DFT results

Within GGA-PBEsol, ZnIr₂Te₄ in #227 is found to have a Poisson's ratio (Voigt–Reuss–Hill average) of 0.305, a polycrystalline longitudinal sound velocity of 3.757 km/s, a polycrystalline transverse sound velocity of 1.991 km/s and a θ_D from elastic constants of 226.7 K.
Within GGA-PBEsol, RuAgCu₂ in #25 is found to have a Poisson's ratio (Voigt–Reuss–Hill average) of 0.367, a polycrystalline longitudinal sound velocity of 4.950 km/s, a polycrystalline transverse sound velocity of 2.269 km/s and a θ_D from elastic constants of 320.8 K.
Within PET-OMAD-S (machine-learned potential), rocksalt ScAs is found to have a Poisson's ratio (Voigt–Reuss–Hill average) of 0.263, a polycrystalline longitudinal sound velocity of 5.583 km/s, a polycrystalline transverse sound velocity of 3.165 km/s and a θ_D from elastic constants of 387.2 K.
Within HISS, TiCr2 in Fd-3m is found to have a Poisson's ratio (Voigt–Reuss–Hill average) of 0.361, a polycrystalline longitudinal sound velocity of 7.250 km/s, a polycrystalline transverse sound velocity of 3.380 km/s and a θ_D from elastic constants of 484.3 K.
Within GGA-PBEsol, VMnIrPt in Pmmm (remark: doubtful) is found to have a Poisson's ratio (Voigt–Reuss–Hill average) of 0.226, a polycrystalline longitudinal sound velocity of 5.628 km/s, a polycrystalline transverse sound velocity of 3.351 km/s and a θ_D from elastic constants of 466.7 K.